- FeTaO4 [I41md]: spin-polarised G0W0 from HSE06 E(lowest unoccupied d) − E_CBM (G₀W₀/HSE06) 0.00 eV
- ferrous oxide [I-4m2, #119], start: HSE06: spin-polarised G0W0 from HSE06 E(lowest unoccupied d) − E_CBM (G₀W₀/HSE06) 2.00 eV